First-principles data

Within r²SCAN, rhombohedral Ca4MgZnIn2 in R-3m, #166 is found to have a PDOS(E_F) of calcium 3d orbitals per eV per atom of Ca of 0.36, a PDOS(E_F) of zinc 3d orbitals per eV per atom of Zn of 0.004, a PDOS(E_F) of indium 5s orbitals per eV per atom of In of 0.013 and a PDOS(E_F) of indium 5p orbitals per eV per atom of In of 0.63.
MgAu2Zn in P4/mmm was studied in r²SCAN, where its PDOS(E_F) of gold 5d orbitals per eV per atom of Au equals 0.051 and its PDOS(E_F) of zinc 3d orbitals per eV per atom of Zn equals 0.005.
stannite Cu2CdSnSe4 in I-42m was studied in r²SCAN, where its PDOS(E_F) of copper 3d orbitals per eV per atom of Cu equals 0.006, its PDOS(E_F) of cadmium 4d orbitals per eV per atom of Cd equals 0.00, its PDOS(E_F) of tin 5s orbitals per eV per atom of Sn equals 0.00, its PDOS(E_F) of tin 5p orbitals per eV per atom of Sn equals 0.00 and its PDOS(E_F) of selenium 4p orbitals per eV per atom of Se equals 0.004.
Within r²SCAN, monoclinic MnAuSb2 in Pm, #6 is found to have a PDOS(E_F) of manganese 3d orbitals per eV per atom of Mn of 0.32, a PDOS(E_F) of gold 5d orbitals per eV per atom of Au of 0.10, a PDOS(E_F) of antimony 5s orbitals per eV per atom of Sb of 0.031 and a PDOS(E_F) of antimony 5p orbitals per eV per atom of Sb of 0.49.
Within r²SCAN, rhombohedral LaMgCu4Al2 in R-3m, #166 is found to have a PDOS(E_F) of lanthanum 5d orbitals per eV per atom of La of 1.55, a PDOS(E_F) of lanthanum 4f orbitals per eV per atom of La of 0.11, a PDOS(E_F) of copper 3d orbitals per eV per atom of Cu of 0.14 and a PDOS(E_F) of aluminum 3p orbitals per eV per atom of Al of 0.98.
Within r2SCAN+rVV10, Ca6RhPt in Amm2 is found to have a PDOS(E_F) of calcium 3d orbitals per eV per atom of Ca of 0.40, a PDOS(E_F) of rhodium 4d orbitals per eV per atom of Rh of 0.25 and a PDOS(E_F) of platinum 5d orbitals per eV per atom of Pt of 0.081.
LaIrPdP2 in P4/nmm was studied in r²SCAN, where its PDOS(E_F) of lanthanum 5d orbitals per eV per atom of La equals 0.31, its PDOS(E_F) of lanthanum 4f orbitals per eV per atom of La equals 0.084, its PDOS(E_F) of iridium 5d orbitals per eV per atom of Ir equals 0.26, its PDOS(E_F) of palladium 4d orbitals per eV per atom of Pd equals 0.32 and its PDOS(E_F) of phosphorus 3p orbitals per eV per atom of P equals 0.27.
cubic La3MgCo in Pm-3m, #221 was studied in r²SCAN, where its PDOS(E_F) of lanthanum 5d orbitals per eV per atom of La equals 1.35, its PDOS(E_F) of lanthanum 4f orbitals per eV per atom of La equals 0.15 and its PDOS(E_F) of cobalt 3d orbitals per eV per atom of Co equals 0.30.
cubic V6AlGe in Pm-3, #200 was studied in r²SCAN, where its PDOS(E_F) of vanadium 3d orbitals per eV per atom of V equals 1.28, its PDOS(E_F) of aluminum 3p orbitals per eV per atom of Al equals 0.23, its PDOS(E_F) of germanium 4s orbitals per eV per atom of Ge equals 0.019 and its PDOS(E_F) of germanium 4p orbitals per eV per atom of Ge equals 0.17.
hexagonal Ca6GaSb2 in P-62m, #189 was studied in r2SCAN+rVV10, where its PDOS(E_F) of calcium 3d orbitals per eV per atom of Ca equals 0.28, its PDOS(E_F) of gallium 4s orbitals per eV per atom of Ga equals 0.034, its PDOS(E_F) of gallium 4p orbitals per eV per atom of Ga equals 0.083, its PDOS(E_F) of antimony 5s orbitals per eV per atom of Sb equals 0.003 and its PDOS(E_F) of antimony 5p orbitals per eV per atom of Sb equals 0.039.
orthorhombic Sr3Pd2Ag in Pnma, #62 was studied in r²SCAN, where its PDOS(E_F) of strontium 4d orbitals per eV per atom of Sr equals 0.53, its PDOS(E_F) of palladium 4d orbitals per eV per atom of Pd equals 0.11 and its PDOS(E_F) of silver 4d orbitals per eV per atom of Ag equals 0.041.
rhombohedral CoIrTe6 in R-3, #148 was studied in r²SCAN, where its PDOS(E_F) of cobalt 3d orbitals per eV per atom of Co equals 0.40, its PDOS(E_F) of iridium 5d orbitals per eV per atom of Ir equals 0.31, its PDOS(E_F) of tellurium 5s orbitals per eV per atom of Te equals 0.025 and its PDOS(E_F) of tellurium 5p orbitals per eV per atom of Te equals 0.34.